Within DFT (r2SCAN), NbAsO4 in Pna21 is found to have a volume of 13 Å³/atom.

Au1 In1 Sr1 in Pnma was studied in DFT (r2SCAN), where its volume equals 26 Å³/atom.